Computed values

Formula, Space group, Functional, Result
cubic HfTiMoCu, F4̄3m, r2SCAN meta-GGA, mean Bader basin volume (Hf) 14.7 Å³; mean Bader basin volume (Ti) 10.9 Å³; mean Bader basin volume (Mo) 22.5 Å³; mean Bader basin volume (Cu) 16.6 Å³
rhombohedral Na₂TiPoO₆, R3, r2SCAN meta-GGA, mean Bader basin volume (Na) 8.4 Å³; mean Bader basin volume (Ti) 7.1 Å³; mean Bader basin volume (Po) 12.3 Å³; mean Bader basin volume (O) 15.8 Å³
tetragonal K₃Cu₂CoF₉, P4/mmm, r²SCAN+U, mean Bader basin volume (K) 17.5 Å³; mean Bader basin volume (Cu) 8.4 Å³; mean Bader basin volume (Co) 9.0 Å³; mean Bader basin volume (F) 13.3 Å³
monoclinic Rh₅IrB₄, C2/m, r2SCAN meta-GGA, mean Bader basin volume (Rh) 14.2 Å³; mean Bader basin volume (Ir) 15.0 Å³; mean Bader basin volume (B) 6.5 Å³
hexagonal BaPt₂, P6/mmm, r2SCAN meta-GGA, mean Bader basin volume (Ba) 25.2 Å³; mean Bader basin volume (Pt) 26.2 Å³
Lu2Ge2O7, P-1, r2SCAN meta-GGA, mean Bader basin volume (Lu) 11.9 Å³; mean Bader basin volume (Ge) 7.6 Å³; mean Bader basin volume (O) 13.6 Å³
orthorhombic Cr₂ZrO₇, Pnnm, r²SCAN+U, mean Bader basin volume (Cr) 7.9 Å³; mean Bader basin volume (Zr) 10.3 Å³; mean Bader basin volume (O) 18.1 Å³